DFT results

With DFT (r2SCAN), we obtain for PtSi3P2 (P1, triclinic) a largest ωLO among the polar modes of 525 cm^-1.

With DFT (r2SCAN), we obtain for Cs4Mg3F10 (Cmce, orthorhombic) an electron m* (∥ c) of 0.46 m_0, an electron mass parallel to the a-axis of 0.52 m_0 and a conduction-band effective mass along b of 0.53 m_0.

With DFT (r2SCAN), we obtain for Sr2Cu3AgSb4 (P-4m2) a spectral reflectance R(λ) at 450 nm of 45 %, a spectral reflectance R(λ) at 550 nm of 40 %, a spectral reflectance R(λ) at 633 nm of 32 % and a spectral reflectance R(λ) at 650 nm of 31 %.

With DFT (r2SCAN), we obtain for ZrNi4Al3 (R-3m) a 4d orbital population per Zr atom (occupied states) of 3.1, a centroid of the occupied Zr 4d PDOS (EF = 0) of -2.36 eV, a 3d orbital population per Ni atom (occupied states) of 8.9, a centroid of the occupied Ni 3d PDOS (EF = 0) of -2.32 eV, a 3p orbital population per Al atom (occupied states) of 2.4 and a centroid of the occupied Al 3p PDOS (EF = 0) of -3.99 eV.

With r2SCAN+rVV10, we obtain for FrRaBi (Pnma, orthorhombic) a Ra–Bi nearest-neighbor distance of 3.60 Å and a Fr–Bi nearest-neighbor distance of 4.02 Å.

With DFT (r2SCAN), we obtain for LaAu4Zn2 (I4/mmm, tetragonal) an unscreened plasma frequency of 5.24 eV, an rms band velocity at the Fermi level of 7.00 ×10⁵ m/s, a resistivity–mean free path product (ρλ) of 13.6 ×10⁻¹⁶ Ω m², a smallest principal plasma frequency of 5.08 eV, a plasma frequency along the direction where it is highest of 5.55 eV and a resistivity–mean free path product along the best axis of 12.4 ×10⁻¹⁶ Ω m².

With DFT (r2SCAN), we obtain for Sc/Zr site exchange in ScZr6Co2 (Immm, orthorhombic) (charge: 0) a formation energy of a pair of neighbouring anti-site defects of -0.30 eV.

With DFT (r2SCAN), we obtain for Mn4FeCo10Ga5 (R-3m) an average Bader volume of Mn of 10.4 Å³, an average Bader volume of Fe of 10.6 Å³, an average Bader volume of Co of 12.0 Å³ and an average Bader volume of Ga of 11.7 Å³.